1. monoclinic KCoPO4·H2O [Pc]: r2SCAN+U shifted to the HSE06 gap refractive index at long wavelengths 1.62, electronic permittivity 2.62, refractive index at 589 nm 1.63, birefringence at long wavelengths 0.023, birefringence at 589 nm 0.024, Abbe number 66
2. hexagonal Cr4SiN3 [P6_3/mmc]: PET-OMat-S (machine-learned potential) (remark: not the ground state) elastic constant C44 95.29 GPa, Poisson's ratio (Hill average) 0.349, longitudinal speed of sound in a polycrystal 7.366 km/s, transverse speed of sound in a polycrystal 3.545 km/s, elastic Debye temperature 555.8 K
3. Hg2Zn2TeS3 [Cm]: PBEsol shear modulus (Hill average) 21.04 GPa, Young's modulus (Hill average) 56.50 GPa, Poisson's ratio (Hill average) 0.343, longitudinal speed of sound in a polycrystal 3.677 km/s, transverse speed of sound in a polycrystal 1.798 km/s, elastic Debye temperature 208.1 K
4. Ba5MgIn4 [P4/mmm]: r2SCAN field gradient Vzz (Mg) 0.26 ×10²¹ V/m², field gradient's asymmetry (Mg) 0.00, quadrupole coupling size (Mg) 1.25 MHz, highest NQR line (Mg) 0.374 MHz
5. TaNbNiPt [P4mm]: r2SCAN field gradient Vzz (Ta) 4.91 ×10²¹ V/m², field gradient's asymmetry (Ta) 0.00, quadrupole coupling size (Ta) 376 MHz, highest NQR line (Ta) 80.6 MHz, field gradient Vzz (Nb) 2.11 ×10²¹ V/m², field gradient's asymmetry (Nb) 0.00
6. tetragonal BaLa2ZnS5 [I4/mcm], Li substitutional on Zn (LiZn): r2SCAN with HSE06 band edges unpaired electrons (charge +1) 0.00, unpaired electrons (charge 0) 1, unpaired electrons (charge -1) 0.00
7. tetragonal BeMgGe2P4 [I-4]: PET-OMAD-S (machine-learned potential) shear modulus (Hill average) 39.02 GPa, Young's modulus (Hill average) 100.1 GPa, elastic constant C11 110.9 GPa, elastic constant C12 58.35 GPa, elastic constant C13 59.06 GPa, elastic constant C33 115.7 GPa
8. BaV2SiO8 [P-3]: r2SCAN energy above hull 36 meV/atom, cohesive energy 6.08 eV/atom, density 3.96 g/cm³